formula, symmetry, measured, functional, result
Tl5Se2I, "I4/mcm, no. 140", -, r2SCAN+rVV10, shear modulus 11.8 GPa; Young's modulus 30.5 GPa; Poisson ratio 0.29; density 8.54 g/cm³; hydrostatic bulk modulus 23.9 GPa; universal anisotropy index 0.34
Ca15GeSe6S10, "Im-3m, no. 229", -, r2SCAN+rVV10, shear modulus 41 GPa; Young's modulus 101 GPa
YNi2RhB, "P4/mmm, no. 123", -, r2SCAN meta-GGA, shear modulus 34.4 GPa; Young's modulus 96.7 GPa; Poisson ratio 0.40; density 7.96 g/cm³; hydrostatic bulk modulus 169 GPa; universal anisotropy index 4.5
LaZrS3, Cmcm, -, r2SCAN meta-GGA, shear modulus 44.7 GPa; Young's modulus 115 GPa; Poisson ratio 0.29; density 4.87 g/cm³; hydrostatic bulk modulus 90.0 GPa; universal anisotropy index 0.62
rhombohedral Bi2Se3, "R-3m, no. 166", "Bi2Se3 (R-3m): Young's modulus = 70 GPa (film, on c-plane sapphire, approximate, Berkovich nanoindentation)", r2SCAN+rVV10, shear modulus 20 GPa; Young's modulus 51 GPa
LuCoC2, "Amm2, no. 38", -, r2SCAN+rVV10, shear modulus 111 GPa; Young's modulus 280 GPa
rhombohedral Gd2Fe17, R-3m, "density = 8.024 g/cm³ (Th2Zn17 type, X-ray density)", r2SCAN meta-GGA, shear modulus 73.1 GPa; Young's modulus 186 GPa; Poisson ratio 0.27; density 7.98 g/cm³; hydrostatic bulk modulus 135 GPa; universal anisotropy index 0.02
CaPt2GeSi, "P4/nmm, no. 129", -, r2SCAN meta-GGA, shear modulus 30.1 GPa; Young's modulus 83.9 GPa; Poisson ratio 0.39; density 9.77 g/cm³; hydrostatic bulk modulus 128 GPa; universal anisotropy index 2.5
Ti4C2AsP, "P-6m2, no. 187", -, r2SCAN meta-GGA, shear modulus 97.7 GPa; Young's modulus 250 GPa; Poisson ratio 0.28; density 5.16 g/cm³; hydrostatic bulk modulus 186 GPa; universal anisotropy index 1.1
BaSc2Te4, "Pnma, no. 62", -, r2SCAN meta-GGA, shear modulus 26 GPa; Young's modulus 65 GPa
Sr6TeSe2S3, "C2/m, no. 12", -, r2SCAN+rVV10, shear modulus 31.4 GPa; Young's modulus 77.3 GPa; Poisson ratio 0.23; density 4.21 g/cm³; hydrostatic bulk modulus 47.8 GPa; universal anisotropy index 0.64
NiPt2F8, C2/m, -, r2SCAN+U, shear modulus 23.3 GPa; Young's modulus 62.2 GPa; Poisson ratio 0.33; density 7.17 g/cm³; hydrostatic bulk modulus 56.7 GPa; universal anisotropy index 4.5
Zr2Rh3Pt3, Pmmm, -, r2SCAN meta-GGA, shear modulus 122 GPa; Young's modulus 314 GPa; Poisson ratio 0.28; density 14.3 g/cm³; hydrostatic bulk modulus 238 GPa; universal anisotropy index 0.23
MgAsS3, "C2/m, no. 12", -, r2SCAN+rVV10, shear modulus 20 GPa; Young's modulus 49 GPa
ZrTi2O6, "P1, no. 1", -, r2SCAN+U, shear modulus 71 GPa; Young's modulus 188 GPa
SrMgIn2, "Pnma, no. 62", -, r2SCAN meta-GGA, shear modulus 25.8 GPa; Young's modulus 63.4 GPa; Poisson ratio 0.23; density 5.08 g/cm³; hydrostatic bulk modulus 38.9 GPa; universal anisotropy index 0.23
KSnSb, "P63mc, no. 186", -, r2SCAN+rVV10, shear modulus 16.0 GPa; Young's modulus 39.8 GPa; Poisson ratio 0.24; density 4.31 g/cm³; hydrostatic bulk modulus 25.2 GPa; universal anisotropy index 0.13
ZnInMoF6, "P312, no. 149", -, r2SCAN+U, shear modulus 11.3 GPa; Young's modulus 30.9 GPa; Poisson ratio 0.36; density 4.20 g/cm³; hydrostatic bulk modulus 34.0 GPa; universal anisotropy index 0.82
BaMn2Si2O7, "C2/c, no. 15", -, r2SCAN+U, shear modulus 32.8 GPa; Young's modulus 84.6 GPa; Poisson ratio 0.29; density 4.15 g/cm³; hydrostatic bulk modulus 65.3 GPa; universal anisotropy index 0.43
MgRh2, Pnma, -, r2SCAN+rVV10, shear modulus 64 GPa; Young's modulus 170 GPa
Hf2TaC3, "Pnma, no. 62", -, r2SCAN meta-GGA, shear modulus 218 GPa; Young's modulus 518 GPa
Li2Ag5Ga, "Pbam, no. 55", -, r2SCAN meta-GGA, shear modulus 26 GPa; Young's modulus 70 GPa
Hf10Rh4Zn, I4/mmm, -, r2SCAN meta-GGA, shear modulus 63 GPa; Young's modulus 165 GPa
Cs2(N3)I, P4/mbm, -, r2SCAN+rVV10, shear modulus 9.4 GPa; Young's modulus 23.9 GPa; Poisson ratio 0.27; density 4.12 g/cm³; hydrostatic bulk modulus 17.4 GPa; universal anisotropy index 0.06